Computed values

Task: estimate the r2SCAN+rVV10 result for MgGa2Te4 (I-42m) (at 600 K).
Answer: lattice thermal conductivity 3.1 W/(m K), isotopically pure lattice thermal conductivity 3.1 W/(m K), lattice thermal conductivity in 100 nm grains 2.2 W/(m K), lattice thermal diffusivity 2.4 mm²/s, isochoric heat capacity 1.29 MJ/(m³ K) and heat capacity weighted anharmonic linewidth percent of frequency 2.2

Task: estimate the r2SCAN with HSE06 band edges result for interstitial H in HoCuS2 (Pnma) (in the growth that favours it most).
Answer: formation energy with Fermi level at valence band top (charge +1) 0.38 eV, formation energy with Fermi level at valence band top (charge 0) 2.41 eV, formation energy with Fermi level at valence band top (charge -1) 3.58 eV and formation energy with Fermi level at valence band top (charge -2) 6.67 eV

Q: What does r²SCAN give for monoclinic Ca8PtRh2 (Cm)?
A: The computed band gap is 0.00 eV.

Q: What does r2SCAN+rVV10 give for (N2H6)(C2O2N8) (P-1)?
A: The bulk over shear modulus is 1.49, the longitudinal sound speed is 4.80 km/s, the transverse sound speed is 2.85 km/s, the mean sound speed is 3.16 km/s, the Debye temperature is 461 K and the minimum lattice thermal conductivity is 1.4 W/(m K).

Task: estimate the MACE-MPA-0 (machine-learned potential) result for Sr2PdCu (R3m).
Answer: elastic constant C44 6.68 GPa, Poisson's ratio (Hill average) 0.289, longitudinal speed of sound in a polycrystal 2.782 km/s, transverse speed of sound in a polycrystal 1.517 km/s and elastic Debye temperature 157.1 K

Task: estimate the r2SCAN+rVV10 result for rhombohedral Ca2SSn (R-3m).
Answer: shear modulus 30.1 GPa, Young's modulus 74.7 GPa, Poisson ratio 0.24, density 3.58 g/cm³, hydrostatic bulk modulus 47.7 GPa and universal anisotropy index 1.4

Task: estimate the r²SCAN result for Ag4S2F (Cmcm).
Answer: mean interband ε2 from 800 to 2500 nm 6.0

Q: What does r2SCAN+U give for monoclinic Ce2Cl2O7Ta2 (C2/m)?
A: The field gradient Vzz (Ta) is 15.0 ×10²¹ V/m², the field gradient's asymmetry (Ta) is 0.20, the quadrupole coupling size (Ta) is 1152 MHz, the highest NQR line (Ta) is 246 MHz, the field gradient Vzz (Cl) is 3.17 ×10²¹ V/m² and the field gradient's asymmetry (Cl) is 0.71.